compound & space group & case & theory & theoretical band gap with SOC (negative for band overlap) [eV] \\
\hline
monoclinic Cu1 Ge1 P3 Si1 & Cc & temperature: 300, doping: 20 & r²SCAN's bands with HSE06's correction to the gap (with spin-orbit coupling) & 0.88 \\